First-principles data

DFT (r2SCAN) gives rhombohedral Ti2VB2C2 (R3m) a volumetric mass density of 5.01 g/cm3, an energy above the convex hull of competing phases of 45 meV atom⁻¹, a cohesive energy of 6.84 eV per atom and a DOS at the Fermi level of 0.44 per eV per atom.
DFT (r2SCAN) predicts that cubic Mn3Al (Fm-3m) has a volumetric mass density of 5.42 g/cm3, a cohesive energy of 3.48 eV per atom and a DOS at the Fermi level of 0.70 per eV per atom.
r2SCAN+rVV10 gives cubic Li3TaS4 (P-43m) a volumetric mass density of 2.54 g/cm3, an energy above the convex hull of competing phases of 101 meV atom⁻¹ and a cohesive energy of 4.48 eV per atom.
DFT (r2SCAN) gives orthorhombic MgAgAl (Imma) a volumetric mass density of 4.88 g/cm3, an energy above the convex hull of competing phases of 10 meV atom⁻¹, a cohesive energy of 2.86 eV per atom and a DOS at the Fermi level of 0.21 per eV per atom.
r2SCAN+rVV10 gives CsCuF4 (I4/mcm) a volumetric mass density of 4.06 g/cm3, an energy above the convex hull of competing phases of 85 meV atom⁻¹ and a cohesive energy of 3.57 eV per atom.
r2SCAN+rVV10 gives monoclinic Ba3SnSi2O9 (C2/c) a volumetric mass density of 4.55 g/cm3, an energy above the convex hull of competing phases of 114 meV atom⁻¹ and a cohesive energy of 5.96 eV per atom.
r2SCAN+rVV10 gives trigonal Ca3Mg2Cu2As4 (P-3m1) a volumetric mass density of 4.28 g/cm3, an energy above the convex hull of competing phases of 11 meV atom⁻¹ and a cohesive energy of 3.82 eV per atom.
r2SCAN+U predicts that tetragonal Li2MnBr4 (I-4) has a volumetric mass density of 3.24 g/cm3 and an energy above the convex hull of competing phases of 35 meV atom⁻¹.
DFT (PBE) gives hexagonal Re2TcC (P-6m2) a volumetric mass density of 16.12 g/cm3, an energy above the convex hull of competing phases of 23 meV atom⁻¹, a cohesive energy of 7.63 eV per atom and a DOS at the Fermi level of 0.47 per eV per atom.
DFT (r2SCAN) gives tetragonal ThV2Ge2 (I4/mmm) a volumetric mass density of 8.45 g/cm3, a cohesive energy of 5.19 eV per atom and a DOS at the Fermi level of 0.487 per eV per atom.
DFT (r2SCAN) predicts that monoclinic CsKP4O11 (C2) has a volumetric mass density of 2.34 g/cm3 and a cohesive energy of 4.99 eV per atom.
r2SCAN+rVV10 gives orthorhombic NaCa2ScO4 (Cmmm) a volumetric mass density of 3.48 g/cm3, an energy above the convex hull of competing phases of 10 meV atom⁻¹ and a cohesive energy of 5.86 eV per atom.
DFT (PBE) predicts that YScGaAlN4 (P2/m) has a volumetric mass density of 5.091 g/cm3, an average nearest-neighbour interatomic distance of 2.086 Å, a cell length a of 5.538 Å, a lattice parameter b of 3.181 Å, a cell length c of 5.547 Å and a β (conventional cell) of 106.9 °.
DFT (r2SCAN) gives tetragonal Rh2FeGa (I4/mmm) a volumetric mass density of 10.25 g/cm3, a cohesive energy of 5.15 eV per atom and a DOS at the Fermi level of 0.49 per eV per atom.
DFT (r2SCAN) predicts that monoclinic Cs3CuF5 (C2/c) has a volumetric mass density of 4.55 g/cm3, an energy above the convex hull of competing phases of 93 meV atom⁻¹ and a cohesive energy of 3.67 eV per atom.
DFT (r2SCAN) gives tetragonal PbCuF4 (I4/mcm) a volumetric mass density of 6.53 g/cm3, an energy above the convex hull of competing phases of -2 meV atom⁻¹ and a cohesive energy of 3.91 eV per atom.